Simulation summary

crystal & space group & method & field gradient Vzz at Cl [10²¹ V/m²] & asymmetry η of the gradient at Cl & quadrupole resonance frequency of ³⁵Cl [MHz] & quadrupole coupling of ³⁵Cl [MHz] \\
\hline
GaBr$_{3}$Cl$_{6}$ & #148 & r2SCAN meta-GGA & -21.16 & 0.95 & 23.82 & 41.79 \\
Te3Cl2 & C2221 & r2SCAN+D4 & 19.06 & 0.09 & 18.85 & 37.64 \\